First-principles data

CaZnPb [P63mc] / r²SCAN / cell volume (Z = 2): 148.6 Å³
ordered Cd0.4Mg0.6S0.4Te0.6 [R3m] / r²SCAN / cell volume (hexagonal axes): 899.8 Å³ / number of atoms in the cell: 30 / volume per atom: 29.99 Å³
TiRuBi2O8 [Amm2] / PBEsol / cell volume (24 atoms): 310.6 Å³
Al5P2AsSb2 [P1] / PET-OMAD-S (machine-learned potential) / cell volume: 480.5 Å³ / number of formula units Z: 2 / volume per atom: 24.02 Å³
lead manganite [C2/c] / r²SCAN+U / cell volume (Z = 12): 708.6 Å³
AgCu [Pm-3m] / SCAN+rVV10 / cell volume (2 atoms): 28.16 Å³ / volume per atom: 14.08 Å³
Fr2KYCl6 [Fm-3m] / PET-MAD-S 1.6 (machine-learned potential) / cell volume: 1421 Å³ / number of formula units Z: 4
CoNiP2 [Pmma] / PBE / cell volume: 98.08 Å³ / number of atoms in the cell: 8